DFT results

Calculations on Sr8NiAu2 (space group C2/m) with DFT-r2SCAN yield a 11 component of the elastic stiffness tensor in Voigt notation of 36.5 GPa, a 12 component of the elastic stiffness tensor in Voigt notation of 16.8 GPa, a 13 component of the elastic stiffness tensor in Voigt notation of 13.6 GPa, a 22 component of the elastic stiffness tensor in Voigt notation of 32.8 GPa, a 23 component of the elastic stiffness tensor in Voigt notation of 14.8 GPa and a 33 component of the elastic stiffness tensor in Voigt notation of 33.4 GPa.
Calculations on Ba5GaI5 (space group C2/m) with r²SCAN+rVV10 yield a 44 component of the elastic stiffness tensor in Voigt notation of 3.8 GPa, a 55 component of the elastic stiffness tensor in Voigt notation of 11.3 GPa, a 66 component of the elastic stiffness tensor in Voigt notation of 5.2 GPa, a 15 component of the elastic stiffness tensor in Voigt notation of -6.4 GPa and a 35 component of the elastic stiffness tensor in Voigt notation of 3.6 GPa.